We ran DFT-HSE06 on tetragonal ZnAlBS4 (space group I-4, No. 82) and found that its theoretical minimum direct energy gap is 4.14 eV, its crystallographic density Dx is 2.91 g/cm³ and its formation energy ΔEcp relative to the most competing phases is 31 meV per atom.
When the (110) surface of MnRu2As (space group Fm-3m) (8.4 Å film) is calculated with PET-OMat-S (machine-learned potential), the surface energy per unit area is 1.29 J/m².
We ran r2SCAN shifted to the HSE06 gap on Ca2YbSbO6 (space group Pc) and found that its direct absorption onset at α = 1 μm⁻¹ is 4.64 eV, its theoretical excess of the optical onset over the energy gap is 0.05 eV, its direct absorption onset at α = 10 μm⁻¹ is 8.70 eV, its linear absorption coefficient (direct transitions, 589 nm) is 0.00 per μm and its ideal PCE at 0.5 μm absorber thickness (direct transitions only) is 0.0 %.
We ran DFT-r2SCAN on monoclinic Ti4V2Zn3C3 (space group C2/c, No. 15) and found that its resistivity–mean free path product along the worst axis is 28.7 ×10⁻¹⁶ Ω m².
When BaCa(CO3)2 (space group P21/m) is calculated with DFT-r2SCAN, the energy offset between the first and second valence bands is 0.12 eV.
When trigonal Cs2PbMnBr6 (space group P-3m1, No. 164) is calculated with DFT-HSE06 (remark: doubtful: two programs disagree under PBEsol), the volume per atom is 39.6 Å³ per atom.
We ran DFT-r2SCAN on the neutral N interstitial (N_i) in monoclinic Ta2W3Mo2 (space group C2/m, No. 12) (28-atom host supercell, chemical potentials taken from the elemental phases) and found that its E_form is -0.43 eV.
We ran DFT-HSE06 on Ac3ZnFe2O9 (space group P-3m1) and found that its theoretical single-spin-channel band gap is 3.47 eV.
We ran DFT-r2SCAN on Ti6GaSb (space group Amm2) and found that its volume per atom is 17.1 Å³ per atom.
We ran DFT-r2SCAN on tetragonal SmZn12 (space group I4/mmm, No. 139) and found that its shear modulus is 63 GPa and its Young's modulus is 155 GPa.
When monoclinic Rb3SmDy2S6 (space group C2/m, No. 12) is calculated with r2SCAN+rVV10 (remark: 4f levels left out), the convex hull distance ΔE_hull is 1 meV per atom and the crystallographic density Dx is 4.69 g/cm³.
We ran r2SCAN+U on Sr2HoMoO6 (space group P21/c) and found that its rms displacement u_rms of Sr along [100] at T = 298 K is 0.091 Å, its RMS atomic displacement (Sr, b axis, 298 K) is 0.091 Å, its rms displacement of Sr along c at 298 K is 0.088 Å, its rms displacement u_rms of Ho along [100] at T = 298 K is 0.064 Å, its RMS atomic displacement (Ho, b axis, 298 K) is 0.061 Å and its rms displacement of Ho along c at 298 K is 0.064 Å.
When a N-for-C substitution (N_C) in hexagonal Zr3C2S (space group P63/mmc, No. 194) (site fraction 1/16) is calculated with DFT-PBEsol, the energy of substitution is -1.62 eV.
When LaTaNbGe2 (space group I-4m2) is calculated with DFT-r2SCAN, the small-sphere absorption in water over the 400–700 nm range is 12 μm²/μm³ and the small-sphere absorption in water over the 700–1350 nm range is 4.3 μm²/μm³.
When monoclinic ScMo5 (space group C2/m, No. 12) ((001)-plane biaxial strain: -1.5%) is calculated with r2SCAN+SOC, the D(E) averaged from about 0.2 eV below to about 0.2 eV above EF is 0.665 states/eV per atom, the E_strained − E_unstrained is 9.290 meV per atom and the mean in-plane stress σ∥ (positive = tensile) is -6.205 GPa.
When MnCoZn4 (space group P4/mmm) (-1% uniaxial strain along [100]) is calculated with DFT-r2SCAN (remark: doubtful), the lowest ω_opt(Γ) (< 0 if imaginary) is -63.74 cm^-1.
We ran HSE06+SOC on p-type conduction in orthorhombic SrGa2Se2S2 (space group Cccm, No. 66) and found that its (S²σ/τ)_max at room temperature is 9.6 ×10¹⁰ W/(m K² s), its (S²σ/τ)_max at T = 600 K is 21 ×10¹⁰ W/(m K² s) and its (S²σ/τ)_max at T = 900 K is 32 ×10¹⁰ W/(m K² s).
We ran r2SCAN+rVV10 on P63mc CdSe(11-20) on P-3m1 Tm2O2S(01-11) and found that its work of separation is 0.45 J/m², its shortest nearest-neighbor distance across the interface is 2.32 Å and its dipole-induced potential shift at the interface is 0.58 eV.
We ran DFT-r2SCAN on orthorhombic TiIr (space group Cmcm, No. 63) and found that its resistivity–mean free path product along the worst axis is 198 ×10⁻¹⁶ Ω m².
We ran DFT-r2SCAN on orthorhombic LaPd2Al (space group Pnma, No. 62) and found that its width of the hyperbolic frequency range is 0.00 eV and its average interband contribution to Im(ε) in the 800–2500 nm range is 38.
When monoclinic RaLuF5 (space group C2/c, No. 15) is calculated with r2SCAN shifted to the HSE06 gap, the direct absorption onset at α = 1 μm⁻¹ is 9.27 eV, the theoretical excess of the optical onset over the energy gap is 0.26 eV, the direct absorption onset at α = 10 μm⁻¹ is 10.12 eV, the linear absorption coefficient (direct transitions, 589 nm) is 0.00 per μm and the ideal PCE at 0.5 μm absorber thickness (direct transitions only) is 0.0 %.
When rhombohedral W2Mn3Co (space group R-3m, No. 166) is calculated with DFT-r2SCAN, the crystallographic density Dx is 13.59 g/cm³, the average distance from each atom to its closest neighbor is 2.452 Å, the lattice parameter a is 4.612 Å, the c is 11.77 Å and the average W-site bond length (16 nearest neighbors) is 2.773 Å.
When the AlN (0001)/YSi interface is calculated with r2SCAN with HSE06 band edges (remark: this method failed its lab check), the electron Schottky barrier is 2.04 eV and the hole Schottky barrier is 3.57 eV.
We ran DFT-r2SCAN on tetragonal Hf4IrCu (space group P4/mmm, No. 123) and found that its ħω_p (intraband, unscreened) is 3.52 eV, its lowest of the three principal unscreened plasma energies is 2.41 eV, its lowest plasmon energy is 16.78 eV, its solar absorptance at zero transmittance is 42 %, its light transmittance τv of a 10 nm layer is 24 % and its width of the hyperbolic frequency range is 0.00 eV.